{"compound": "Au₃CoIn₂", "space_group": "P3m1", "method": "DFT (PBEsol)", "unit cell volume (6 atoms) [Å³]": 106.1, "volume per atom [Å³]": 17.69}
{"compound": "Ag₂MgSiTe₄", "space_group": "I-42m", "method": "DFT (r2SCAN)", "unit cell volume (Z = 2) [Å³]": 500.1}
{"compound": "Co₂Li₃O₆V", "space_group": "C2/m", "method": "MACE-MPA-0 (machine-learned potential)", "unit cell volume [Å³]": 217.2, "number of atoms in the cell": 24, "volume per atom [Å³]": 9.049}
{"compound": "ordered AlAs₀.₅Sb₀.₅", "space_group": "Pmm2", "method": "DFT (LDA)", "unit cell volume (12 atoms) [Å³]": 302.6, "volume per atom [Å³]": 25.22}
{"compound": "beta-O₂Pb", "method": "PBE0", "unit cell volume (Z = 2) [Å³]": 83.10, "volume per atom [Å³]": 13.85}
{"compound": "CuNe₆₃", "space_group": "Fm-3m", "method": "rev-vdW-DF2", "unit cell volume [Å³]": 5757, "number of formula units Z": 4}
{"compound": "GeHgTe", "space_group": "Imm2", "method": "r²SCAN+rVV10", "unit cell volume [Å³]": 366.1, "number of formula units Z": 4, "volume per atom [Å³]": 30.51}
{"compound": "NbSe₄V", "space_group": "P-6m2", "method": "DFT (LDA)", "unit cell volume [Å³]": 118.9, "number of atoms in the cell": 6}
{"compound": "Pb₂S₇SeSn₄Zn₂", "space_group": "P1", "method": "PET-OMat-S (machine-learned potential)", "unit cell volume [Å³]": 425.4, "number of formula units Z": 1}
{"compound": "WO3", "space_group": "P4/nmm", "method": "DFT (PBE)", "unit cell volume [Å³]": 114.8, "number of formula units Z": 2}
{"compound": "double perovskite La₂LiO₆Ta", "method": "hybrid DFT (HSE06)", "unit cell volume [Å³]": 259.1, "number of atoms in the cell": 20, "volume per atom [Å³]": 12.96}
{"compound": "AsCoO₆Sr", "space_group": "P312", "method": "DFT (r2SCAN)", "unit cell volume (9 atoms) [Å³]": 111.1, "volume per atom [Å³]": 12.34}
{"compound": "RbTl2TmCl6", "space_group": "R-3", "method": "r²SCAN+rVV10", "unit cell volume (hexagonal axes, Z = 3) [Å³]": 968.4}
{"compound": "Al₃Ta", "space_group": "P4/mmm", "method": "DFT (LDA)", "unit cell volume [Å³]": 64.13, "number of formula units Z": 1, "volume per atom [Å³]": 16.03}
{"compound": "Cr3GaO", "space_group": "Pm-3m", "method": "DFT (PBEsol)", "unit cell volume [Å³]": 54.19, "number of formula units Z": 1}
{"compound": "FeNiPd", "space_group": "Amm2", "method": "DFT (PBEsol)", "unit cell volume (Z = 4) [Å³]": 147.0}
{"compound": "BaPbHfNbO6", "space_group": "P4/nmm", "method": "MACE-MPA-0 (machine-learned potential)", "unit cell volume (20 atoms) [Å³]": 288.9, "volume per atom [Å³]": 14.45}
{"compound": "Rb2SiGeH6", "space_group": "Pm", "method": "DFT (r2SCAN)", "unit cell volume [Å³]": 186.3, "number of formula units Z": 1, "volume per atom [Å³]": 18.63}
{"compound": "F₂Hg₂O₃S", "space_group": "Pm", "method": "r²SCAN+D4", "unit cell volume [Å³]": 144.0, "number of formula units Z": 1, "volume per atom [Å³]": 18.00}
{"compound": "CuNi₂PdSn₄", "space_group": "P-3m1", "method": "hybrid DFT (HSE06)", "unit cell volume [Å³]": 144.8, "number of formula units Z": 1, "volume per atom [Å³]": 18.10}
{"compound": "VW", "space_group": "Fd-3m", "method": "DFT (r2SCAN)", "unit cell volume [Å³]": 233.3, "number of formula units Z": 8}
{"compound": "ordered Mg₀.₅Cd₀.₂₅Zn₀.₂₅Te", "space_group": "Pmm2", "method": "DFT (PBEsol)", "unit cell volume [Å³]": 256.9, "number of atoms in the cell": 8}
{"compound": "AgI₄Li₂Na", "space_group": "I-42m", "method": "MACE-MPA-0 (machine-learned potential)", "unit cell volume [Å³]": 599.1, "number of atoms in the cell": 16, "volume per atom [Å³]": 37.44}
{"compound": "F₄OW", "space_group": "P-1", "method": "hybrid DFT (HSE06)", "remark": "it relaxed far from the starting structure", "unit cell volume (Z = 4) [Å³]": 465.4}